{"compound": "intermetallic CuTi4Al5", "space_group": "P4/mmm", "method": "DFT-r2SCAN", "electronic density of states near the Fermi level (within about 0.2 eV) [states/eV per atom]": 0.653}